First-principles data

AcPtAl3 (I4mm) was studied in the Boltzmann equation for a metal (r²SCAN, scaled by Ziman's formula, with PBEsol's spin-orbit correction), where its ρph(77 K) from Ziman's formula (r2SCAN, with any SOC correction) equals 4.17 micro-ohm cm. Rh3AlBi2 (P-62m) (spin-orbit: if heavy) was studied in the Boltzmann equation for a metal (r²SCAN, scaled by Ziman's formula, with PBEsol's spin-orbit correction), where its ρph(77 K) from Ziman's formula (r2SCAN, with any SOC correction) equals 5.43 micro-ohm cm.